Calculated properties

crystal & space group & theory & result \\
\hline
Ni31FeO32 & Pm-3m & r2SCAN+U & volume of the unit cell (64 atoms) 587.5 Å³ \\
Ti2Sn3S4Se6 & P3m1 & PET-OMat-S+D3(BJ) (machine-learned potential) & volume of the unit cell 340.9 Å³; number of atoms in the cell 15 \\
CsInSe & C2/m & DFT-r2SCAN & volume of the unit cell 500.8 Å³; number of formula units Z 4; volume per atom 41.74 Å³ \\
Cu2SnTaTe5 & C2221 & r2SCAN+rVV10 & volume of the unit cell 1061 Å³; number of atoms in the cell 36; volume per atom 29.47 Å³ \\
FePtNi4 & P2/m & DFT-HSE06 & volume of the unit cell 72.48 Å³; number of atoms in the cell 6 \\
Mn3RuGaSb5 & P3m1 & r2SCAN+rVV10 & volume of the unit cell 216.2 Å³; number of formula units Z 1 \\
AuAg2Sn & P-3m1 & PBEsol+D3(BJ) & volume of the unit cell 71.89 Å³; number of atoms in the cell 4 \\
CaSrHfTiO6 & Pmm2 & DFT-PBEsol & volume of the unit cell 129.0 Å³; number of formula units Z 1 \\
Pb2MnSiO6 & P2_1/m & r2SCAN+U & volume of the unit cell 270.0 Å³; number of atoms in the cell 20 \\
Cs2KLaCl6 & Fm-3m & optB88-vdW & volume of the unit cell 1480 Å³; number of atoms in the cell 40 \\
V4N & Pm-3m & DFT-HSE06 & volume of the unit cell (5 atoms) 58.35 Å³ \\
TmPtGe2 & Immm & DFT-r2SCAN & volume of the unit cell (Z = 8) 604.2 Å³ \\